Computed values

* Ca6 In3 Zn1 (space group P21/m): r2SCAN calculated Eg 0.00 eV
* As2 Ba2 Sc1 (space group Ibam): HSE06 calculated Eg 0.00 eV
* Ba1 F1 Mg1 O4 P1 (space group C2/c): r2SCAN+D3(BJ) calculated Eg 5.87 eV
* TlAuGeTe3 (space group I422): HSE06 calculated Eg 0.98 eV
* C11H13NO2 (space group C2): HSE06 calculated Eg 4.11 eV
* Ba1 Cd1 Se2 (space group P63/mmc): HSE06 calculated Eg 1.92 eV
* ordered Hf3Te0.5Se1.5 (space group Amm2), +1% biaxial strain in the (001) plane: optB88-vdW calculated Eg 0.00 eV
* Ge1 K1 Sc1 Te3 (space group P21/m): HSE06 calculated Eg 1.19 eV
* C6H4ClN3 (space group P-1), at 1 GPa: r2SCAN+D3(BJ) calculated Eg 2.96 eV
* Ge1 Pb1 S6 Se2 Zr2 (space group Cm), +1% biaxial strain in the (100) plane: LDA calculated Eg 0.45 eV
* ordered Mg0.75Cd0.25O (space group R-3m): HSE06 calculated Eg 3.81 eV
* Ba2AlF7 (space group C2/c): r2SCAN calculated Eg 7.52 eV
* Al2 As2 Ca1 (space group R-3m): HSE06 calculated Eg 0.74 eV
* F4 Li1 O2 Re1 (space group P-421m): HSE06 calculated Eg 5.01 eV
* Ba3 Ho2 P4 S16 (space group Pbcn): PBEsol (remark: 4f levels left out) calculated Eg 2.25 eV
* Ag1 Al1 La2 Te5 (space group Cmc21): r2SCAN+rVV10 calculated Eg 0.99 eV